Mg2HfO4 in C2/m, (100) surface, 15.8 Å film
functional: mTASK
surface ionization energy: 6.24 eV

Hg3BeS4 in I-42m, (110) surface, ending in HgBeS2 over S, from the bulk band edges
functional: r2SCAN meta-GGA
surface ionization energy: 5.94 eV

monoclinic strontium copper bismuth selenide SrCuBiSe3 in P2_1/m, (010) slab, film 8.2 angstroms in thickness
functional: HISS+SOC
surface ionization energy: 5.35 eV

tetragonal rubidium potassium palladium fluoride RbK2PdF5 in P4/mbm, (110) slab, terminated by half a plane of Rb2F2, with K beneath, from the bulk band edges
functional: HSE06 hybrid DFT
surface ionization energy: 6.75 eV